First-principles data

Au$_4$Zn$_2$AlSn (space group R$\bar{3}$m) / DFT (r2SCAN) / real permittivity ε′ at 633 nm -22 / optical dielectric constant (imaginary part, 633 nm) 14
fcc Al(110)/orthorhombic BaMgF$_4$(010) interface, lattice match 2 / r2SCAN+rVV10 (remark: this method failed a lab check: work of separation) / interface separation energy 0.531 J/m²
wurtz-stannite Cu$_2$ZnSiS$_4$(010)/6H SiC(10$\bar{1}$0) interface / r2SCAN+rVV10 / shortest nearest-neighbor distance across the interface 1.85 angstrom
Ba2Ag2ThSe5 (space group C2/m) / r2SCAN+rVV10 / effective mass of electrons 0.56 m₀
AgGaSe2O8 (space group C2/m) / DFT (r2SCAN) / lowest q = 0 optical phonon frequency ν$_{opt}$ (minus sign if imaginary) 47.61 cm⁻¹ / average lattice thermal conductivity at 300 K 1.279 W/(m·K) / Tr(κ$_L$)/3 at 300 K with zero isotopic mass variance 1.282 W/(m·K)
BaMn$_3$S$_4$ (space group Pa$\bar{3}$) / DFT (r2SCAN) / calculated E$_g$ (direct) 1.98 eV
Sr₂MgBiP (space group Cmc2₁, #36), holes / r2SCAN with spin–orbit coupling (remark: The undoped crystal's own electrons and holes change the coefficient by 10 μV/K or more up to 10¹⁸ per cm³ at 900 K, and the second set's often at heavier doping and lower temperature too. Those values hang on the gap, and on giving electrons and holes the same relaxation time. r2SCAN usually makes a gap too narrow. HSE06 gives these bands a gap of 0.95 eV) / maximum power factor divided by relaxation time at 300 K 3.1 ×10¹⁰ W/(m K² s) / maximum power factor divided by relaxation time at 600 K 11 ×10¹⁰ W/(m K² s) / maximum power factor divided by relaxation time at 900 K 20 ×10¹⁰ W/(m K² s)
Rb$_3$Nd$_2$AcS$_6$ (space group C2/m) / r2SCAN+rVV10 / closest Nd–S contact distance 2.87 angstrom / closest Ac–S contact distance 2.98 angstrom / closest Rb–S contact distance 3.29 angstrom
Pna21 ZnSiN2(010) on Pna21 MgSiN2(010) / r2SCAN+rVV10 with HSE06 band edges / barrier height for holes going from ZnSiN$_2$ to MgSiN$_2$ 0.233 eV / barrier height for electrons going from MgSiN$_2$ to ZnSiN$_2$ -0.476 eV
a-As$_5$Se$_{95}$ / r2SCAN with HSE06's shift (remark: a learned potential made the glass) / n (λ = 1550 nm) 2.645
BaPtZn$_2$ (space group Cmcm) / DFT (r2SCAN) / mean atoms-in-molecules (AIM) basin volume for Ba 28.4 Å³ / mean atoms-in-molecules (AIM) basin volume for Pt 26.3 Å³ / mean atoms-in-molecules (AIM) basin volume for Zn 19.4 Å³
ZnInF$_6$ (space group R$\bar{3}$) / DFT (r2SCAN) / first moment of the normalized phonon density of states 251 cm⁻¹ / Debye temperature from the mean phonon frequency 482 K / width of the largest phonon bandgap 0 cm⁻¹ / E$_{ZPE}$ 46.7 meV atom⁻¹ / gravimetric heat capacity at constant volume (298 K) 0.587 J g⁻¹ K⁻¹
NbCuGeSi (space group P4/nmm) / DFT (r2SCAN) / elastic stiffness constant C$_{11}$ 283 GPa / elastic stiffness constant C$_{12}$ 129 GPa / elastic stiffness constant C$_{13}$ 105 GPa / elastic stiffness constant C$_{33}$ 235 GPa / elastic stiffness constant C$_{44}$ 112 GPa / elastic stiffness constant C$_{66}$ 128 GPa
Pd$_8$PtAl$_2$ (space group C2/m) / DFT (r2SCAN) / bare intraband plasma frequency ħω_p 4.04 eV / lowest principal unscreened plasma frequency 3.46 eV / Q$_{LSP}$ (−ε′/ε″) at 633 nm 0.55 / solar absorptance at zero transmittance 32 % / light transmittance τ$_v$ of a 10 nm layer 25 % / spectral width of the hyperbolic regime 0.00 eV
Ti$_3$CBi (space group Cmcm) / DFT (r2SCAN) / E$_{form}$ -0.59 eV per atom
Ti$_3$N(0001) surface (space group P6$_3$/mmc) / DFT (r2SCAN) / γ$_{surf}$ 2.28 J/m²
UBe$_{13}$ (space group Fm$\bar{3}$c) / DFT (r2SCAN) / Fermi-level DOS projected onto U 6d orbitals (per eV per U atom) 0.43 / Fermi-level DOS projected onto U 5f orbitals (per eV per U atom) 1.04
Ir$_4$Au$_5$Ni (space group P4/mmm) / BEEF-vdW / mean density of states in a window of roughly ±0.2 eV centred on E$_F$ 1.405 states/eV per atom / near-E$_F$ spin polarization -17.19 % / largest single-site spin moment (m$_{max}$) 0.535 μB
Nb$_6$SbTe (space group Pm$\bar{3}$) / DFT (r2SCAN) / shortest Nb–Nb bond length 2.64 angstrom / closest Nb–Sb contact distance 2.95 angstrom / closest Nb–Te contact distance 2.95 angstrom
TiCo$_2$Ni (space group I$\bar{4}$m2) / RPA@PBEsol (remark: doubtful: it includes the strain energy of another functional's geometry) / E$_{form}$ -0.22 eV per atom
MnP4O11 (space group P21/c) / hybrid DFT (HSE06) / calculated bandgap 5.59 eV
YbPdTl (space group P$\bar{6}$2m) / DFT (r2SCAN) / 450 nm reflectance 51 % / 550 nm reflectance 57 % / 633 nm reflectance 67 % / 650 nm reflectance 67 %
Nb2CrRh (space group P4/mmm) / DFT (r2SCAN) / real permittivity ε′ at 633 nm -2.6 / optical dielectric constant (imaginary part, 633 nm) 38
Hf6C (space group P-31m) / DFT (r2SCAN) / total magnetic moment per atom 0.00 μB per atom